Computed values

| formula | space group | case | functional | result |
|---|---|---|---|---|
| MgHfNiIr | F-43m | - | DFT-r2SCAN | Re ε_r at 633 nm wavelength -2.0; imaginary part of the relative permittivity at 633 nm 8.4 |
| Zr5NiRu4 | No. 123 | - | DFT-r2SCAN | average Bader charge of Zr 1.51 e; average Bader charge of Ni -1.29 e; average Bader charge of Ru -1.57 e |
| Sc2PAs | P4/mmm | neutral H interstitial, 32-atom cell | HISS | average DOS within approximately ±0.4 eV of the Fermi level 0.098 states/eV per atom |
| Sn4PtS3Se7 | No. 8 | atomically thin sheet, 1 monolayer | r2SCAN+rVV10 | cleavage energy 0.29 J/m² |
| Nb5N6(10-12) slab | No. 193 | terminated by N over Nb, N and Nb | DFT-r2SCAN | surface energy 1.98 J/m² |
| NiAl5 | I4/mcm | Si substituting for Al (10-fold site), 1 in 40 | DFT-HSE06 | substitution energy 0.54 eV |
| NiRhAl2 | No. 51 | - | DFT-r2SCAN | K_0 194 GPa |
| PdPt4Ni3 | No. 139 | - | r2SCAN+rVV10 | average DOS within approximately ±0.2 eV of the Fermi level 0.856 states/eV per atom; spin polarization around the Fermi energy -52.84 %; largest single-site spin moment (m_max) 1.025 μB |
| phosphorus pentaselenide (P2Se5) | No. 14 | - | DFT-HSE06 | calculated direct band gap 2.47 eV |
| VCu | No. 123 | - | DFT-r2SCAN | calculated density 7.50 g/cm^3; E_coh per atom 4.25 eV atom⁻¹; electronic DOS g(E_F) 0.728 per eV per atom |
| zinc-blende GaP | F-43m | - | full matrix elements in PBEsol, on HSE06's bands | mobility of electrons from a full-matrix-element calculation 320 cm²/(V s); μ_p (full-matrix-element calculation) 290 cm²/(V s) |
| CsMg4PAs2 | P4/mmm | -1% biaxial strain in the (100) plane | DFT-r2SCAN | mean atomic volume 25.9 A^3/atom |